Calculated properties

| compound | space group | theory | result |
|---|---|---|---|
| Cu3Ni | Pmmm, no. 47 | DFT-PBEsol | average DOS within approximately ±0.2 eV of the Fermi level 0.514 states/eV per atom; Fermi-surface average of vF 4.757 10⁵ m/s; intraband plasma frequency ωp (isotropic average) 5.992 eV; bulk resistivity × MFP, directional mean 8.214 10⁻¹⁶ Ω m² |
| CuAuS | Fddd | DFT-r2SCAN | net magnetic moment μ 0.00 Bohr magnetons per atom |